GGA-PBEsol predicts that Sr2MoReO6 in No. 225 has a conventional cell volume (40 atoms) of 490.0 Å³.